First-principles data

Calculations on ScMo2Al4 [I4/mmm] with r²SCAN yield a shear modulus of 94.9 GPa, a Young's modulus of 234 GPa, a Poisson ratio of 0.23, a density of 4.96 g/cm³, a hydrostatic bulk modulus of 146 GPa and a universal anisotropy index of 0.27.
With r²SCAN+rVV10 with HSE06 band edges, we obtain for the point defect H_i in MgCdTeSe [R3m] (optimal growth conditions for forming the defect) a formation energy with Fermi level at valence band top (charge +1) of 1.22 eV and a formation energy with Fermi level at valence band top (charge -1) of 2.80 eV.
Calculations on Be2SnGeAs4 [I-4] with r²SCAN yield a strongest infrared line of 497 cm-1, a strongest infrared line's intensity of 525 km/mol, a total infrared intensity of 1553 km/mol and a highest polar longitudinal frequency of 546 cm-1.
Calculations on ZnAuAg3 [Cm] (Cm-type order, 56% pairs of dissimilar atoms) with GGA-PBEsol yield a volume of 16 Å³ per atom.
With r²SCAN shifted to the HSE06 gap, we obtain for Gd2RuO6 [C2/c] a refractive index at 589 nm (at 6° from b) of 2.44, a refractive index at 589 nm (at 11° from c) of 2.53 and a refractive index at 589 nm (at 28° from a) of 2.64.
Calculations on W2MoSe2S4 [P3m1] with r²SCAN+rVV10 (remark: without LO-TO splitting) yield a top optical phonon of 435 cm⁻¹.
With r²SCAN, we obtain for the point defect F_i in V3N2 [R-3c] a binding energy of one added F atom of 1.20 eV, a volume that one added F atom takes up of 5.6 Å³ and a change of the cell's net moment with one F atom added of 1.93 μB.
With r²SCAN+U, we obtain for Fe3O4F2 [C2/m] a net moment of 0.0 μB per atom.
With r²SCAN, we obtain for TaNb2VN [P4/mmm] a volume of 15 Å³ per atom.
Calculations on LiZn2F5 [Cmcm] with r²SCAN yield a hole mass (along c) of 1.8 m_e and a hole mass (along a) of 2.7 m_e.
With HSE, we obtain for Cr on Sb's site in kyawthuite (BiSbO4) [C2/c] a transition level above valence band (0/-1) of 1.11 eV, a transition level below conduction band (0/-1) of 3.18 eV, a transition level above valence band (-1/-2) of 1.93 eV and a transition level below conduction band (-1/-2) of 2.37 eV.
Calculations on Y6Ir5Au [Cmmm] with r²SCAN yield a magnetisation of 0.037 T and a spin polarisation at Fermi level of -4 %.
With r²SCAN, we obtain for IrSbP [P21/c] an electron Frohlich coupling of 0.472, an electron polaron binding of 15 meV, an electron polaron mass of 1.8 m_e and a mean longitudinal polar phonon of 31 meV.
Calculations on the AgCu3F9(010) surface [P21/m] (top layer AgF3, then 3 F) with r²SCAN yield a work function of 7.9 eV.
With r²SCAN, we obtain for orthorhombic lanthanum orthoborate a rms displacement along one axis at 0 K (La) of 0.033 Å, a rms displacement along one axis at 0 K (B) of 0.052 Å and a rms displacement along one axis at 0 K (O) of 0.060 Å.
Calculations on Ba4Bi2N [I4/mmm] with r²SCAN+rVV10 yield an absorption of a small sphere in water (400 to 700 nm) of 11 μm²/μm³ and an absorption of a small sphere in water (700 to 1350 nm) of 7.3 μm²/μm³.
Calculations on PtSi [I4/mcm] with r²SCAN yield an elastic constant (C11) of 156 GPa, an elastic constant (C12) of 142 GPa, an elastic constant (C13) of 79.3 GPa, an elastic constant (C33) of 339 GPa, an elastic constant (C44) of 49.5 GPa and an elastic constant (C66) of 73.2 GPa.
Calculations on C16H32N2O9 [C2] with r²SCAN+rVV10 yield a mean Bader charge (C) of 0.37 e, a mean Bader charge (H) of 0.22 e, a mean Bader charge (O) of -1.21 e and a mean Bader charge (N) of -1.05 e.
Calculations on Rb6Mn3Br14 [P3] with r²SCAN+U+rVV10 yield an energy of formation of -1.5 eV per atom.
Calculations on BaMn(CO3)F2 [P63/m] with r²SCAN+U yield a mean electron mass of 3.50 electron masses.
Calculations on IrRh4Cu2 [Imm2] with HSE yield a density of states within about 0.4 eV of the Fermi level of 0.807 states/eV per atom.
Calculations on tetragonal scheelite bismuth vanadium tetraoxide [I41/a] (ε_biax = -1.5% in the (110) plane) with GGA-PBEsol yield a lowest optical phonon at the zone centre (negative if imaginary) of 73.46 cm⁻¹, a mean electronic relative permittivity of 7.324 and a long-wavelength refractive index (mean over directions) of 2.706. In the lab, unstrained BiVO4 (phase not stated) shows a refractive index of 2.45 (single crystal, at 670 nm, mean refractive index).
With r²SCAN, we obtain for TiTa4Nb [P-3m1] a reflectance (450 nm) of 44 %, a reflectance (550 nm) of 39 %, a reflectance (633 nm) of 57 % and a reflectance (650 nm) of 62 %.
With HSE, we obtain for yttrium diselenide (YSe2) [C2/m] a volume of 26 Å³ per atom.